First-principles data

* Sm(SeO₃)Cl (space group Pnma, no. 62), Ce substituting for Sm: r2SCAN with HSE06 band edges (remark: 4f levels left out) ε(+1/0) − E_v 2.25 eV, E_c − ε(+1/0) 3.80 eV, ε(0/-2) − E_v 4.72 eV, E_c − ε(0/-2) 1.32 eV, ε(-2/-3) − E_v 4.77 eV, E_c − ε(-2/-3) 1.27 eV
* CuAu₂Zn (space group P4/mmm, no. 123): r2SCAN Cu 3d contribution to N(E_F) in states per eV per Cu atom 0.12, Au 5d contribution to N(E_F) in states per eV per Au atom 0.080, Zn 3d contribution to N(E_F) in states per eV per Zn atom 0.005
* ZnAl2Se3S (space group P1): r2SCAN convex hull distance ΔE_hull 6 meV/atom, cohesive energy per atom 3.78 eV/atom, crystallographic density D_x 3.94 g/cm³
* RbNp3O9 (space group Pm): r2SCAN shifted to the HSE06 gap theoretical absorption onset relative to the band gap 0.77 eV, threshold energy for direct absorption of 10 per micrometer 3.38 eV, direct absorption coefficient at 589 nm 0.00 per μm, ideal solar cell efficiency for a 0.5 μm thick absorber with direct absorption only 5.7 %
* MnFe5Co2 (space group Pmmm): MACE-MPA-0 (machine-learned potential) atomic volume 11.7 A^3/atom
* Sr₃(BO₃)As (space group P6₃/mmc, no. 194): r2SCAN with spin–orbit coupling SOC-induced valence-band spin splitting 0.00 meV, valence-band spin-splitting coefficient α 0.00 eV Å, conduction band spin-splitting energy 0.00 meV, conduction-band spin-splitting coefficient α 0.00 eV Å
* HfZrSe₂Te₂ (space group C2/m, no. 12): rVV10 (remark: without LO-TO splitting) top zone-centre optical mode 213 cm^-1
* C54 titanium digermanide (space group Fddd, no. 70): r2SCAN elastic modulus c44 66.5 GPa, elastic modulus c55 90.9 GPa, elastic modulus c66 90.7 GPa